{"formula": "FeCo₆Rh", "sg": "Amm2, #38", "xc": "r2SCAN + SOC", "spin-only saturation magnetization μ₀M_s [T]": 1.91}